First-principles data

1. Hf3In2Ga [P4/mmm]: r2SCAN meta-GGA magnetic moment 0.00 μB/atom
2. Fm-3m Ir(100) on P42/nmc ZrO2(001), coincidence cell 2: r2SCAN+rVV10 d_min (film–substrate) 2.01 Å, interfacial dipole 0.631 eV